Simulation summary

| compound | space group | case | functional | remark | energy of formation [eV] |
|---|---|---|---|---|---|
| HoBe13 | No. 226 | neutral beryllium vacancy (V_Be), Wyck. 8b, frac. coords. 0 0 0, Be-rich environment | r²SCAN | - | 0.94 |
| InGa3Al3As7 | No. 160 | neutral arsenic-on-aluminum antisite (As_Al) (site 3 of 3), 42-site supercell, all Δμ = 0 relative to the elemental phases | PBEsol | doubtful: it relaxed to a cell whose proportions differ from the given one's by over 8% | 2.17 |
| In6Ga2P3As5 | P1 | neutral In vacancy (site 5 of 6), 32-atom cell, from the pure elements | r²SCAN | - | 4.12 |
| YIr2Si2 | I4/mmm | neutral Y vacancy, Y-rich | r²SCAN | - | 4.28 |
| ZrNbRu2 | No. 225 | neutral zirconium vacancy (V_Zr), 32-site supercell, all Δμ = 0 relative to the elemental phases | r²SCAN | - | 1.91 |
| Nd4PmTm3Se8 | No. 166 | neutral thulium vacancy (V_Tm), thulium chemical potential at its upper limit | r2SCAN+rVV10 | - | 1.09 |
| Fe2Pt4Ni3 | No. 12 | neutral nickel vacancy (V_Ni) (next to 4 Fe and 8 Pt), 36-site supercell, all Δμ = 0 relative to the elemental phases | HSE06 | doubtful: it includes the strain energy of another functional's geometry | 1.39 |
| Ba2LaRuO6 | R-3 | neutral La-on-Ba antisite, 30-atom cell, from the pure elements | BEEF-vdW | not the ground state; doubtful: it includes the strain energy of another functional's geometry | -0.89 |
| tetragonal antiperovskite Cr3AsN | - | neutral arsenic vacancy (V_As), arsenic chemical potential at its upper limit | r²SCAN | ends as Cr on As's site beside a vacancy of Cr | 2.92 |
| Y4FeZn3 | No. 123 | neutral zinc-on-iron antisite (Zn_Fe), 32-site supercell, all Δμ = 0 relative to the elemental phases | PBEsol | - | -1.11 |
| ScMn2Al5 | No. 139 | neutral aluminum-on-scandium antisite (Al_Sc), 32-site supercell, all Δμ = 0 relative to the elemental phases | MS-B86bl | doubtful: it includes the strain energy of another functional's geometry | 2.37 |
| Pd2Ag5 | No. 12 | neutral silver vacancy (V_Ag) (site 3 of 3), supercell size: 28 atoms, chemical potential limit: Ag-rich | optB88-vdW | doubtful: it includes the strain energy of another functional's geometry | 0.91 |
| Zn2SnSiP4 | No. 82 | neutral tin vacancy (V_Sn), tin chemical potential at its upper limit | r²SCAN | ends as P on Sn's site beside a vacancy of P | 2.91 |
| ScTi2Ru3 | No. 123 | neutral ruthenium vacancy (V_Ru) (next to 6 Ru and 8 Ti), 54-site supercell, all Δμ = 0 relative to the elemental phases | r²SCAN | - | 2.92 |
| BaGe2O5 | Cmce | neutral Ba vacancy, Ba-rich | r²SCAN | - | 9.76 |
| Co4AgSe8 | No. 119 | neutral silver-on-cobalt antisite (Ag_Co), 26-site supercell, all Δμ = 0 relative to the elemental phases | r²SCAN | - | 1.55 |
| Y3ScRh8 | No. 160 | neutral scandium vacancy (V_Sc), scandium chemical potential at its upper limit | r²SCAN | - | 2.62 |
| ZrRuPdGa | No. 119 | neutral ruthenium-on-gallium antisite (Ru_Ga), 32-site supercell, all Δμ = 0 relative to the elemental phases | r2SCAN-L | doubtful: it includes the strain energy of another functional's geometry | 1.66 |
| Y8C3NS4 | No. 166 | neutral native yttrium interstitial (Y_i), 32-site supercell, all Δμ = 0 relative to the elemental phases | HSE06 | doubtful: it includes the strain energy of another functional's geometry | 6.48 |
| BaSr3Ti4O12 | P4/mmm | neutral Ba vacancy, Ba-rich | r²SCAN | - | 9.14 |
| Hf3Ti4TaN8 | R-3m | neutral Ti-on-Hf antisite, 32-atom cell, from the pure elements | r²SCAN | doubtful | -0.21 |
| Ti8CN4 | No. 166 | neutral titanium vacancy (V_Ti) (4-fold site), 26-site supercell, all Δμ = 0 relative to the elemental phases | HSE06 | doubtful: it includes the strain energy of another functional's geometry | 4.18 |
| caesium hydride | No. 194 | neutral hydrogen vacancy (V_H), supercell size: 36 atoms, chemical potential limit: Cs-rich | LDA | doubtful: it includes the strain energy of another functional's geometry | 0.47 |
| ZrTa2AlC2 | No. 194 | neutral hydrogen interstitial defect (H_i), 48-site supercell, all Δμ = 0 relative to the elemental phases | HSE06 | doubtful: it includes the strain energy of another functional's geometry | 0.25 |
| LaPt4Zn | No. 216 | neutral nitrogen interstitial defect (N_i), 24-site supercell, all Δμ = 0 relative to the elemental phases | GAM | doubtful: it includes the strain energy of another functional's geometry | 3.32 |
| BaFeCoP2 | No. 119 | neutral iron-on-cobalt antisite (Fe_Co), 25-site supercell, all Δμ = 0 relative to the elemental phases | LDA | doubtful: it includes the strain energy of another functional's geometry | -0.10 |
| BiWO2 | R-3m | neutral W vacancy, W-rich | r2SCAN+U | - | -0.38 |
| In4GaAl3N8 | No. 6 | neutral native aluminum interstitial (Al_i), 32-site supercell, all Δμ = 0 relative to the elemental phases | TM | doubtful: it includes the strain energy of another functional's geometry | 3.16 |
| Ga3AlP2Sb2 | Pm | neutral Sb vacancy (next to 1 Al and 3 Ga), 32-atom cell, from the pure elements | HSE06 | doubtful: it includes the strain energy of another functional's geometry | 2.83 |
| CaMg5La2 | No. 12 | neutral lanthanum-on-calcium antisite (La_Ca), 32-site supercell, all Δμ = 0 relative to the elemental phases | PBEsol | - | 0.04 |
| VCo8 | No. 139 | neutral hydrogen interstitial defect (H_i), supercell size: 27 atoms, chemical potential limit: V-rich | r2SCAN+rVV10 | doubtful | 0.23 |
| YSc2GaN | P4/mmm | neutral B interstitial, 30-atom cell, from the pure elements | SevenNet-0 (machine-learned potential) | - | -0.02 |